Pd2RhIn3 in P-3m1 by SevenNet-0 (machine-learned potential) (remark: without LO-TO splitting) -> top zone-centre optical mode 151 cm^-1
Ca2Bi2O7 in Imma by r2SCAN + spin-orbit coupling (remark: The undoped crystal's own electrons and holes change the coefficient by 10 μV/K or more up to 10¹⁹ per cm³ at 900 K, and the second set's often at heavier doping and lower temperature too. Those values, of which some even have their sign reversed, hang on the gap, and on giving electrons and holes the same relaxation time. r2SCAN usually makes a gap too narrow. HSE06 gives these bands a gap of 1.93 eV) -> thermopower of the undoped material at 600 K assuming DOS-proportional scattering -812 μV K⁻¹, thermopower of the undoped material at 900 K assuming DOS-proportional scattering -523 μV K⁻¹
monoclinic Nb2NiSe4S2 in C2/m by r2SCAN+rVV10 -> single-crystal elastic constant C11 40.0 GPa, single-crystal elastic constant C12 12.6 GPa, single-crystal elastic constant C13 17.0 GPa, single-crystal elastic constant C22 154 GPa, single-crystal elastic constant C23 31.5 GPa, single-crystal elastic constant C33 151 GPa
tetragonal CsH4F5 in I41/a by r2SCAN -> size of the H NMR quadrupolar coupling CQ 0.201 MHz, position of the highest-frequency peak in the hydrogen NQR spectrum 0.151 MHz